Calculated properties

Ni8Ru [I4/mmm, No. 139] by HSEsol -> total magnetic moment 8.80 μB/formula unit
AsGaSe [Pnma, No. 62] by rev-vdW-DF2 -> total magnetic moment per formula unit 0.00 μB
EuS [Fm-3m] by PBEsol+U -> magnetic moment 7.00 μB per formula unit
Co2Pt3O8 [C2/m] by r2SCAN+U -> magnetic moment 0.00 μB/formula unit